orthorhombic Bi1 Ca1 N1 (Pccm, #49)
functional: r2SCAN+rVV10
atomic volume: 20.8 Å3/atom

cubic perovskite strontium metasilicate, nitrogen at the oxygen position, in the growth that favours it most
functional: r2SCAN with HSE06 band edges
defect formation energy E^f for a mid-gap Fermi level: 2.24 eV

monoclinic CH4FMgNa3O7P2 (P21/m, #11)
functional: r2SCAN+rVV10
energy above the convex hull: 49 meV atom⁻¹
atomisation energy per atom: 4.64 eV atom⁻¹
density ρ: 2.53 g/cm^3

(N2)(AsF5) (P1)
functional: r2SCAN+rVV10 shifted to the HSE06 gap
principal refractive index at 589 nm (4° from b): 1.35
RI at 589 nm (vibration direction 44° from a): 1.36
refractive index (589 nm, 30° from c): 1.43

Hf2(CN2)F6 (Cmmm)
functional: r2SCANh
clamped-ion dielectric permittivity ε(∞): 2.46
min ω_opt(Γ): 29 cm-1
maximum zone-center phonon frequency with LO-TO splitting: 2357 cm-1

Ba2Ca2P2O (I4/mmm), holes
functional: r2SCAN with spin–orbit coupling
remark: The undoped crystal's own electrons and holes change the coefficient by 10 μV/K or more up to 10¹⁸ per cm³ at 900 K, and the second set's often at heavier doping and lower temperature too. Those values hang on the gap, and on giving electrons and holes the same relaxation time. r2SCAN usually makes a gap too narrow. HSE06 gives these bands a gap of 1.09 eV
Seebeck coefficient (1e+18 cm⁻³ doping, 600 K): 543 uV/K
Seebeck coefficient (1e+19 cm⁻³ doping, 600 K): 349 uV/K
Seebeck coefficient (1e+20 cm⁻³ doping, 600 K): 178 uV/K
Seebeck coefficient (1e+21 cm⁻³ doping, 600 K): 78 uV/K

fluorite neptunium dioxide(311) surface, 8.0 Å film
functional: HLE16
maximum local spin moment: 3.779 μ_B

cubic Au1 Ca1 Ga1 La1 (F-43m, #216)
functional: r²SCAN
enthalpy of formation: -0.72 eV atom⁻¹

orthorhombic O1 Rb1 (Cmce, #64)
functional: rSCAN
strong optical absorption onset E_onset at 10 μm⁻¹: 3.473 eV
reflectance R at λ = 589 nm: 7.052 %
real part of the complex refractive index at 589 nm: 1.723
extinction coefficient κ (λ = 589 nm): 0.000
real part of the complex refractive index at 193 nm: 1.854
extinction coefficient κ (λ = 193 nm): 0.301

BaPtIn2 (Cmcm)
functional: PBEsol with spin–orbit coupling
phonon energy ħω below which 50% of the resistivity ρ(77 K) arises: 8.5 meV

monoclinic CaH2P2O7 (calcium acid pyrophosphate) (C2/c, #15)
functional: r²SCAN
calculated min. direct gap: 6.55 eV

Sn2P2S6 (P21/c), electrons
functional: r2SCAN with spin–orbit coupling
Seebeck coefficient (1e+18 cm⁻³ doping, 600 K): -586 uV/K
Seebeck coefficient (1e+19 cm⁻³ doping, 600 K): -388 uV/K
Seebeck coefficient (1e+20 cm⁻³ doping, 600 K): -194 uV/K
Seebeck coefficient (1e+21 cm⁻³ doping, 600 K): -56 uV/K

hexagonal lanthanum oxide (P-3m1, #164), yttrium–vacancy defect pair (Y_{La}–V_{O})
functional: HSE06
(2+/+) level relative to the valence band maximum: 3.94 eV
(2+/+) level's depth below the conduction band minimum: 1.36 eV
(+/0) level relative to the valence band maximum: 4.16 eV
(+/0) level's depth below the conduction band minimum: 1.15 eV
(0/2−) level relative to the valence band maximum: 5.09 eV
(0/2−) level's depth below the conduction band minimum: 0.22 eV

Nb0.733Zr0.267C (Fm-3m), random alloy
functional: r²SCAN
enthalpy of formation: -0.74 eV atom⁻¹

tetragonal B2 Nb1 Ru5 Zr2 (P4/mbm, #127)
functional: r²SCAN
average Bader charge of Zr: 1.71 e
average Bader charge of Nb: 1.20 e
average Bader charge of Ru: -0.78 e
average Bader charge of B: -0.36 e

Sc4Zr2Al2ON (I4/mmm)
functional: r²SCAN
remark: without LO-TO splitting
highest phonon wavenumber at q = 0 (without LO–TO splitting): 557 cm-1

orthorhombic Fe2TiO5 (ferric titanate) (Cmc21, #36)
functional: r2SCAN+U shifted to the HSE06 gap
direct absorption edge (α = 1 μm⁻¹): 3.83 eV
calculated onset energy in excess of the band gap E_g: 0.14 eV
direct absorption edge (α = 10 μm⁻¹): 4.06 eV
α at 589 nm (direct transitions only): 0.00 per μm
ideal solar cell efficiency η (thickness L = 0.5 μm, direct absorption): 0.3 %

rhombohedral In1 Mg3 Rh3 (R-3m, #166), neutral indium self-interstitial, 28-atom cell
functional: TPSS
N(E) within ~0.4 eV of E_F: 0.276 states/eV per atom

beta-copper tetraborate
functional: r²SCAN
elastic constant C44: 162 GPa
elastic constant C55: 149 GPa
elastic constant C66: 120 GPa

YPd7Bi2 (I4/mmm)
functional: r²SCAN
worst-axis resistivity scaling figure of merit ρ_0 × λ: 24.8 ×10⁻¹⁶ Ω m²

cubic Al1 Ba3 O1 (Pm-3m, #221)
functional: r2SCAN+rVV10
wavelength of the reflectance dip: 410 nm
R_min at the reflectivity dip: 27 %

trigonal Ca2 Cu4 Ge1 Si1 (P-3m1, #164)
functional: r²SCAN
ε_1 at 633 nm: -6.7
Im(ε) at 633 nm: 12

Cu7V6O19 (P-1)
functional: Boltzmann equation in r2SCAN+U
wave-like tunneling fraction of the lattice thermal conductivity at 300 K from the Boltzmann transport equation with r2SCAN+U: 23.53 %
r2SCAN+U average phonon linewidth-to-frequency ratio at 300 K: 5.5 %

P4/nmm ZrSiS(001) on P-31m InSiTe3(0001)
functional: r2SCAN+rVV10
shortest interfacial contact distance: 3.61 Å
dipole-induced potential shift at the interface: 0.0774 eV

monoclinic C1 La1 O1(010) surface (C2/m, #12), top layer C1 La1 O1, then C1 La1 O1
functional: r²SCAN
filled surface-state level above E_v: 0.38 eV
azimuthally averaged tensile surface stress: 0.0 N/m

orthorhombic Au2 Ge1 Se1 Te2 (Imm2, #44)
functional: r2SCAN+rVV10
B_0: 59 GPa

triclinic HfO(NO3)2 (hafnium oxynitrate) (P-1, #2)
functional: r2SCAN+rVV10
density ρ: 4.52 g/cm^3
signed distance to the hull of all other phases (positive above): 10 meV atom⁻¹
atomisation energy per atom: 4.94 eV atom⁻¹

orthorhombic B7 Co1 Hf3 (Cmcm, #63)
functional: r²SCAN
unscreened plasma frequency: 3.25 eV
root-mean-square Fermi velocity: 3.80 ×10⁵ m/s
resistivity–mean free path product (ρλ): 19.0 ×10⁻¹⁶ Ω m²
lowest plasma frequency ω_p: 2.98 eV
ω_p,max: 3.69 eV
figure of merit ρλ along the optimal transport axis: 15.5 ×10⁻¹⁶ Ω m²

monoclinic NiP4O11 (nickel ultraphosphate) (P21/c, #14)
functional: r2SCAN+U
average spin moment m_s per Ni site including the moments it induces: 2 μ_B

Cm ScAl3N4(010) [wurtzite (11-20)] on I-42d CuAlS2(101)
functional: r2SCAN+rVV10 with HSE06 band edges
VBO (ScAl3N4 relative to CuAlS2): -0.76 eV
CBO (ScAl3N4 relative to CuAlS2): 1.14 eV

tetragonal Fe2 Ir1 Mn1 (P4/mmm, #123)
functional: r²SCAN
Mn-site μ_spin magnitude (incl. SOC): 3.65 μ_B
Fe-site μ_spin magnitude (incl. SOC): 2.78 μ_B
Ir-site μ_spin magnitude (incl. SOC): 0.23 μ_B
total spin moment M_spin with spin–orbit coupling (SOC): 1.85 μB per formula unit

orthorhombic Ag2 Al9 Y3 (Immm, #71)
functional: r²SCAN
G-modulus: 56.9 GPa
elastic modulus: 140 GPa
Poisson's ratio: 0.23
density ρ: 4.46 g/cm^3
bulk modulus of elasticity: 86.5 GPa
universal anisotropy: 0.13